First-principles data

[DFT (PBE)] ThAu2Zn2 in I4/mmm: conventional cell volume = 207.1 Å³, number of formula units Z = 2
[vdW-DF-cx] Ge2Te3 in C2: conventional cell volume (20 atoms) = 647.8 Å³, volume per atom = 32.39 Å³
[revPBE] hexagonal close-packed aluminum: conventional cell volume = 32.98 Å³, number of atoms in the cell = 2
[optB88-vdW] RhIn₃ in Pm3̄m: conventional cell volume (Z = 1) = 82.72 Å³, volume per atom = 20.68 Å³
[DFT (PBEsol)] SrMg₂In₂ in I4/mmm: conventional cell volume (Z = 2) = 276.9 Å³, volume per atom = 27.69 Å³
[r2SCAN meta-GGA] In₃Ga₃AlSb₇ in R3m: conventional cell volume (hexagonal axes) = 1328 Å³, number of formula units Z = 3, volume per atom = 31.62 Å³
[DFT (PBEsol)] Ti₃Mn in Pm3̄m: conventional cell volume (4 atoms) = 60.78 Å³
[r2SCAN meta-GGA] Al₁₀As₈BiP in P4̄: conventional cell volume (Z = 1) = 467.6 Å³
[HSE06 hybrid DFT] NbAu₃ in P4/nmm: conventional cell volume (8 atoms) = 141.6 Å³
[r2SCAN meta-GGA] silver gallium telluride in I4̄2d: conventional cell volume (16 atoms) = 490.3 Å³, volume per atom = 30.64 Å³
[PBE+D3(BJ)] Zn₂NCl in P3m1: conventional cell volume (4 atoms) = 66.01 Å³
[DFT (PBE)] Mg₂Cu₃Si in P6₃/mmc: conventional cell volume = 172.9 Å³, number of atoms in the cell = 12
[rev-vdW-DF2] TaSn2S2Se4 in C2/m: conventional cell volume (Z = 2) = 438.4 Å³
[DFT (PBE)] gold in Im3̄m: conventional cell volume (2 atoms) = 36.01 Å³
[r2SCAN meta-GGA] Y₅C₃P in P6₃/mmc: conventional cell volume = 398.3 Å³, number of formula units Z = 2
[PET-OMat-S (machine-learned potential)] sodium indate in I4̄2d (remark: doubtful: it relaxed to a cell whose proportions differ from the given one's by over 8%): conventional cell volume (Z = 4) = 264.7 Å³, volume per atom = 16.54 Å³
[DFT-LDA] NaAsSe₂ in R3m: conventional cell volume (hexagonal axes) = 265.0 Å³, number of atoms in the cell = 12
[vdW-DF3-opt2] 4H-zinc sulfide: conventional cell volume (Z = 4) = 156.5 Å³
[PET-OMAD-S (machine-learned potential)] Ba₂BiNbO₆ in P4/mmm: conventional cell volume = 155.8 Å³, number of formula units Z = 1
[DFT-LDA] Cd₃PbS₄ in Pm3̄m: conventional cell volume (8 atoms) = 165.9 Å³
[DFT (PBE)] rhombohedral LaGaO3 in R-3c: conventional cell volume (hexagonal axes, Z = 6) = 364.9 Å³
[OFR2] Au₃InBi in P3m1: conventional cell volume = 112.9 Å³, number of atoms in the cell = 5, volume per atom = 22.58 Å³
[r2SCAN meta-GGA] InAuNiSn in P3m1: conventional cell volume = 78.34 Å³, number of atoms in the cell = 4
[DFT (PBEsol)] Lu₂TaNbN₄O₂ in Pm: conventional cell volume = 125.9 Å³, number of formula units Z = 1